At the DFT-r2SCAN level, LiMg2Ni5B (lithium magnesium nickel boride) (I4mm, no. 107) shows an enthalpy of formation of -0.20 eV atom⁻¹.

At the PBE+D3(BJ) level, NaSi2N3 (Cmc21, no. 36) (sheared by +1.12% between the [100] and [001] axes) shows a computed band-gap energy of 4.38 eV.